1. monoclinic CsNS2O4F2(001) slab in P21/c, No. 14, terminated by F over O: r2SCAN tensile surface stress averaged over directions 0.1 N/m